First-principles data

* ErMoC2 [Pnma]: r²SCAN volume of the conventional unit cell 203.2 Å³, number of atoms in the cell 16
* SnO2 [C2/m]: PBEsol conventional cell volume 254.6 Å³, number of atoms in the cell 18, volume per atom 14.14 Å³